Fe3In5O12 (space group P-6m2, no. 187) by DFT-r2SCAN => formation enthalpy -1.74 eV/atom
ordered Ba0.25Ca0.75Pd2 (space group P3m1, no. 156) by DFT-r2SCAN => shortest Pd–Pd distance 2.71 Å, nearest-neighbour Ca–Pd distance 3.16 Å, nearest-neighbour Ba–Pd distance 3.22 Å
Y2Zn17 (space group R-3m, no. 166) by DFT-r2SCAN => Tc using a Morel–Anderson pseudopotential μ* of 0.10 0.00 K, Tc using a Morel–Anderson pseudopotential μ* of 0.16 0.00 K
CsTcCl6 (space group R-3m) by DFT (LDA) => minimum optical phonon frequency ω_min at the Γ point (imaginary modes negative) 41.19 1/cm
SrAlGeH (space group P3m1, no. 156) by DFT-r2SCAN => heat capacity per unit mass at constant volume and 298 K 0.396 J/g·K
Im-3m Li(110)/R-3m B6P(10-11) contact by r2SCAN+rVV10 with HSE06 band edges (remark: this method failed a lab check: a barrier's change between two metals on one substrate) => ΦBn 0.72 eV, ΦBp 2.48 eV
NiZn2Al6 (space group P-62m) by DFT-r2SCAN => atomic volume 15.0 Å3/atom
U2Mn2C3 (space group C2/m) by DFT-r2SCAN => CIE L* 79, a* (CIELAB colour) 0.00, CIELAB b* 4, C* (CIELAB color) 4
TaNbWMo (space group F-43m, no. 216) by SCAN (remark: doubtful: it includes the strain energy of another functional's geometry) => formation enthalpy -0.12 eV/atom
Li3ScPu2Te6 (space group C2/m, no. 12) by r2SCAN+rVV10 => electron DOS mass mde 11 m_e, Nc at 300 K 9.3e+20 cm⁻³, CB1–CB2 separation within the CBM spin channel 0.00 eV, hole eff. mass 0.62 m_e, density of states effective mass of holes 1.1 m_e, Nv at 300 K 2.9e+19 cm⁻³
K2CdSnS4 (space group C2, no. 5), I dopant on a S site (I_S) (site 2 of 2), 6.25% I by DFT-r2SCAN => net spin magnetisation per cell 1 μ_B, highest spin magnetic moment among all atomic sites 0.192 μ_B
SrPd3Si (space group P4/nmm, no. 129) by DFT-r2SCAN => absorptive part of the interband relative permittivity at 0.5 eV 44, absorptive part of the interband relative permittivity at 0.75 eV 40, absorptive part of the interband relative permittivity at 1 eV 25, absorptive part of the interband relative permittivity at 1.25 eV 25, absorptive part of the interband relative permittivity at 1.5 eV 25, absorptive part of the interband relative permittivity at 2 eV 20
Rh3PtSi2 (space group Pmc2_1, no. 26) by DFT-r2SCAN => nearest-neighbour Rh–Si distance 2.34 Å, nearest-neighbour Pt–Si distance 2.48 Å
TiNi6In (space group P4/mmm) by DFT-r2SCAN => worst-axis resistivity scaling figure of merit ρ0 × λ 19.9 ×10⁻¹⁶ Ω m², spin polarisation of the current -1 %
YPd6Zn6 (space group Immm, no. 71) by DFT-r2SCAN => average interband ε₂ between 800 and 2500 nm 42
FrLiPbS2 (space group C2/m, no. 12) by r2SCAN+rVV10 shifted to the HSE06 gap => static index of refraction (electronic only) 2.23, high-frequency dielectric constant ε∞ 4.99, refractive index at a wavelength of 589 nm 2.40, Δn (long-wavelength limit) 0.041, birefringence at 589 nm 0.083, E_onset (direct absorption, α = 1/μm) 2.58 eV
film of Fm-3m Rh(111) on P6_3/mmc BaAgP(0001) by r2SCAN+rVV10 (remark: this method failed a lab check: work of separation) => work of interfacial separation 1.14 J m⁻²
In2Te2Se (space group Cc, no. 9), electrons in the conduction band by HSE06 with spin–orbit coupling => max. power factor/τ (Seebeck magnitude ≥ 100 μV/K, T = 300 K) 1.6 ×10¹⁰ W/(m K² s), max. power factor/τ (Seebeck magnitude ≥ 100 μV/K, T = 600 K) 31 ×10¹⁰ W/(m K² s)
BaSc2F8 (space group C2/m, no. 12), hole carriers by r2SCAN with spin–orbit coupling (remark: The holes are so heavy that they may hop rather than move in bands, which the calculation assumes) => maximum power factor divided by relaxation time at 300 K 8.4 ×10¹⁰ W/(m K² s), maximum power factor divided by relaxation time at 600 K 6.0 ×10¹⁰ W/(m K² s), maximum power factor divided by relaxation time at 900 K 4.9 ×10¹⁰ W/(m K² s)
Al- or In-site Sc at the In0.5Al0.5As-on-InP(001) interface, 1.43×10¹⁴ per cm² by DFT-r2SCAN => segregation energy from bulk InP -0.01 eV, segregation energy from bulk In0.5Al0.5As -0.17 eV, dopant energy in bulk In0.5Al0.5As relative to bulk InP 0.16 eV, change in the band offsets of In0.5Al0.5As relative to InP 0.00 eV
Mg4RuPtGe2 (space group P-6m2, no. 187) by DFT-r2SCAN => formation enthalpy -0.46 eV/atom
LuGa2N3 (space group Imm2, no. 44), on the lattice of LuAl2N3 by DFT-r2SCAN => minimum optical phonon frequency ω_min at the Γ point (imaginary modes negative) 107.1 1/cm
film of Cmce CoGe2(201) on Immm Na2PtO2(001) by r2SCAN+rVV10 (remark: this method failed a lab check: work of separation) => work of interfacial separation 0.64 J m⁻²
Ca2MgGa7 (space group P-4m2) by DFT-r2SCAN => Ca-site Vzz 0.96 ×10²¹ V/m², asymmetry parameter η of the Ca EFG tensor 0.96, modulus of the calcium nuclear quadrupole coupling e²Qq/h 0.944 MHz, highest-frequency Ca NQR line 0.182 MHz, Mg-site Vzz -1.34 ×10²¹ V/m², asymmetry parameter η of the Mg EFG tensor 0.00
K2ZnSnO4 (space group I-4, no. 82) by DFT-r2SCAN => occupation n_3p per K atom 6.0, band center ε_3p − E_VBM of occupied K states -12.15 eV, occupation n_3d per Zn atom 10, band center ε_3d − E_VBM of occupied Zn states -4.10 eV, occupation n_5s per Sn atom 0.7, band center ε_5s − E_VBM of occupied Sn states -5.84 eV
film of Fm-3m HoTe(100) on Pnma Mg2SiO4(100) by r2SCAN+rVV10 (remark: this method failed a lab check: work of separation) => work of interfacial separation 0.571 J m⁻²
SnGe2O6 (space group C2/c) by DFT-r2SCAN => effective mass of conduction electrons along a direction inclined 8° to the reciprocal lattice vector a* 0.33 m_e, me* along b 0.36 m_e, me* at 8° from c 0.38 m_e
AgBiO2 (space group P2_1/m, no. 11), at 300 K by r2SCAN+rVV10 => percentage ratio of third-order to harmonic forces under classical thermal sampling 18, percent of heat-carrying phonon scattering due to four-phonon processes 12, percent of lattice heat conduction due to interband phonon tunneling 5
amorphous In88Al6Si6 oxide by r2SCAN+rVV10 (remark: a learned potential made the glass) => Cahill–Pohl κ_min at 300 K 0.88 W/m-K, high-temperature amorphous limit of thermal conductivity (Cahill–Pohl) 0.97 W/m-K, longitudinal sound velocity vl 4.86 km s⁻¹, transverse speed of sound 2.43 km s⁻¹
Gd6PuO12 (space group R-3) by r2SCAN+U => net magnetization 0.00 μB/atom
Ca2RhIrO6 (space group C2/m, no. 12) by DFT-r2SCAN => modulus of elasticity in shear 85.4 GPa, E 220 GPa, Poisson's ratio 0.29, ρ_calc 6.98 g/cm^3, bulk modulus 173 GPa, Ranganathan–Ostoja-Starzewski anisotropy index 0.63
KAuPuSe3 (space group Cmcm) by r2SCAN+rVV10 shifted to the HSE06 gap => refractive index for 589 nm light polarised parallel to the a-axis 2.54, refractive index along the b axis at 589 nm 2.74, refractive index along the c axis at 589 nm 1.42